Simulation summary

## Cs$_6$Ho$_{21}$S$_{34}$Cl (C2/m)
r2SCAN+rVV10 results
centroid of the occupied Cl 3p PDOS (E$_{VBM}$ = 0): -1.91 eV